Simulation summary

formula  space group  functional  remark  result
Cu2 Sn2 Sr1  C2/m  HSE06  -  unit cell volume 226.4 Å³; number of atoms in the cell 10
CrCo2Ir2ZnGa2  P4mm  HISS  doubtful  cell volume V 110.5 Å³; number of atoms in the cell 8
Cu5 Si1 Sn1  P4/mmm  PET-OMat-S (machine-learned potential)  -  unit cell volume 100.0 Å³; number of atoms in the cell 7; volume per atom 14.29 Å³
Mo1 Ta1  Cmmm  PET-OMAD-S (machine-learned potential)  -  unit-cell volume 65.44 Å³; number of formula units Z 2; volume per atom 16.36 Å³
Ag1 Cu1 Hg1 Se4 Sn1  I-4  HSE06+D3  -  unit cell volume 405.0 Å³; number of atoms in the cell 16; volume per atom 25.31 Å³
Cd6 S1 Se4 Te1  P3m1  PBEsol  -  volume of the conventional unit cell (Z = 1) 343.7 Å³
Fe1 Li1 O7 Sb2  C2221  r2SCAN+U  -  unit cell volume 457.2 Å³; number of atoms in the cell 44; volume per atom 10.39 Å³
Ba1 Ca1 Mg2 Zn2  Amm2  MACE-MPA-0 (machine-learned potential)  -  unit-cell volume (24 atoms) 633.4 Å³
Ca3 In2 Ni2  Pbcm  r2SCAN  -  unit-cell volume (Z = 4) 661.1 Å³
Fe1 Ni2 Pt1  Pmm2  SevenNet-0 (machine-learned potential)  -  unit cell volume 49.22 Å³; number of atoms in the cell 4
CaTaNO2  I4/mcm  HSE06  -  unit cell volume 242.3 Å³; number of atoms in the cell 20
Al1 Ti3 W2  P4/mmm  PET-OMat-S (machine-learned potential)  -  unit cell volume 97.23 Å³; number of formula units Z 1; volume per atom 16.20 Å³
PbNb2O6  Pbcn  HSE06  -  unit cell volume 493.9 Å³; number of atoms in the cell 36
MgYAg2  P63/mmc  MACE-MPA-0 (machine-learned potential)  -  cell volume V 178.8 Å³; number of formula units Z 2
Sn6PdSe2  P-62m  HSEsol  -  unit cell volume (9 atoms) 219.3 Å³
Al1 As4 Ga3  Pmm2  PBEsol  -  unit cell volume 182.0 Å³; number of formula units Z 1
C2 Zr3  P63/mmc  PBEsol  -  unit-cell volume 153.7 Å³; number of atoms in the cell 10
C10H7N3O  P-1  r2SCAN+rVV10  -  cell volume 404.9 Å³; number of atoms in the cell 42; volume per atom 9.640 Å³
In1 O1 Ti1  P321  r2SCAN  -  cell volume (18 atoms) 291.6 Å³
Ag4 O5 Ru1  P-1  HSE06  -  unit-cell volume (Z = 2) 283.4 Å³
wurtzite InN  P63mc  LDA  -  volume of the conventional unit cell (4 atoms) 59.78 Å³
Ag1 Cs2 Sb1  Cmcm  r2SCAN+rVV10  -  unit-cell volume 652.8 Å³; number of atoms in the cell 16
Ga5P2AsSb2  R3m  MACE-MPA-0 (machine-learned potential)  -  cell volume V (hexagonal axes) 744.2 Å³; number of formula units Z 3
K2MnF2Cl4  I4/mmm  PBEsol  -  unit-cell volume 403.0 Å³; number of formula units Z 2
ordered HgSe0.8Te0.2  I-4m2  MACE-MPA-0 (machine-learned potential)  -  volume of the unit cell 645.4 Å³; number of atoms in the cell 20; volume per atom 32.27 Å³
AgNbO3  R-3c  MACE-MPA-0 (machine-learned potential)  -  unit cell volume (hexagonal axes) 415.1 Å³; number of formula units Z 6; volume per atom 13.84 Å³
AlB2-type ScB2  P6/mmm  CHGNet 0.3.0 (machine-learned potential)  -  unit cell volume 30.39 Å³; number of formula units Z 1
KCaPO4  P21/c  SG4  -  cell volume 957.7 Å³; number of formula units Z 8; volume per atom 17.10 Å³
La4 Mn3 Ni1 O12  R-3  r2SCAN+U  -  cell volume (hexagonal axes, 60 atoms) 712.2 Å³
Gd1 Pb3  R-3m  SevenNet-l3i5 (machine-learned potential)  -  unit cell volume (hexagonal axes, Z = 3) 355.9 Å³; volume per atom 29.66 Å³
O2 Sr3  P21/c  r2SCAN  -  unit cell volume (80 atoms) 2047 Å³
Ba4 O14 Zr5  Cmmm  r2SCAN  -  unit cell volume (Z = 2) 676.7 Å³